Simulation summary

Q: What does r²SCAN give for trigonal NiLa6Ge2S14 (P3)?
A: The highest lattice vibrational frequency is 434 cm-1, the highest LO phonon frequency at Γ is 434 cm-1, the average phonon frequency ⟨ω⟩ is 192 cm-1, the Θ_D from the first moment of the phonon DOS is 368 K, the maximum phonon gap width Δω_max is 45 cm-1 and the zero-point vibrational energy is 35.6 meV atom⁻¹.

Q: What does r²SCAN give for the Ga–Gd exchange defect in orthorhombic GaGd3O6 (Cmc2_1) (charge: 0)?
A: The energy cost of swapping two nearby atoms is 2.53 eV.

Task: estimate the r²SCAN result for trigonal RhAuTeO6 (P-31c).
Answer: electron effective mass in the ab plane 1.0 m₀ and effective mass of electrons along the crystallographic c axis 1.6 m₀

Q: What does r2SCAN+rVV10 shifted to the HSE06 gap give for monoclinic PaZn2Br8 (C2/m)?
A: The refractive index extrapolated to infinite wavelength is 1.74, the ε_inf is 3.03, the n(589 nm) is 1.77, the optical birefringence (λ → ∞) is 0.070, the double refraction for 589 nm light is 0.076 and the V-number is 37.